Fe3Ga3Ge2 [P-1]; r2SCAN; magnetic moment: 0.00 μB/formula unit